DFT results

[r2SCAN+rVV10 shifted to the HSE06 gap] TlPbSCl (P3m1): refractive index at long wavelengths = 2.62, electronic permittivity = 6.84, refractive index at 589 nm = 2.87, birefringence at long wavelengths = 0.101, birefringence at 589 nm = 0.063, onset of direct absorption at 1 per μm = 1.80 eV
[r2SCAN+rVV10 shifted to the HSE06 gap] ordered Ba0.5Sr0.5Br2 (R-3m): refractive index at long wavelengths = 1.79, electronic permittivity = 3.20, refractive index at 589 nm = 1.82, birefringence at long wavelengths = 0.001, birefringence at 589 nm = 0.001, Abbe number = 36
[r2SCAN shifted to the HSE06 gap] Ag4P3Se4 (P-1): refractive index at long wavelengths = 2.82, electronic permittivity = 7.97, refractive index at 589 nm = 3.29, birefringence at long wavelengths = 0.233, birefringence at 589 nm = 0.309, onset of direct absorption at 1 per μm = 2.09 eV
[r2SCAN+rVV10 shifted to the HSE06 gap] C20H30N2O6P2 (P-1): refractive index at long wavelengths = 1.67, electronic permittivity = 2.79, refractive index at 589 nm = 1.70, birefringence at long wavelengths = 0.232, birefringence at 589 nm = 0.274, Abbe number = 26
[r2SCAN shifted to the HSE06 gap] F11Hf2La (Ibam): refractive index at long wavelengths = 1.49, electronic permittivity = 2.21, refractive index at 589 nm = 1.49, birefringence at long wavelengths = 0.010, birefringence at 589 nm = 0.011, Abbe number = 92
[r2SCAN+rVV10 shifted to the HSE06 gap] C5H4N2O5Sr (P21/c): refractive index at long wavelengths = 1.77, electronic permittivity = 3.12, refractive index at 589 nm = 1.80, birefringence at long wavelengths = 0.271, birefringence at 589 nm = 0.303, Abbe number = 29
[r2SCAN+U shifted to the HSE06 gap] CoF5Zn (P21/c): refractive index at long wavelengths = 1.61, electronic permittivity = 2.59, refractive index at 589 nm = 1.64, birefringence at long wavelengths = 0.095, birefringence at 589 nm = 0.110, Abbe number = 26
[r2SCAN+rVV10 shifted to the HSE06 gap] ZnCl2 (P21/c): refractive index at long wavelengths = 1.76, electronic permittivity = 3.09, refractive index at 589 nm = 1.78, birefringence at long wavelengths = 0.007, birefringence at 589 nm = 0.008, Abbe number = 43; vs lab value: ZnCl2 (α, I-42d): refractive index = 1.713 (at 589 nm, higher of two principal indices)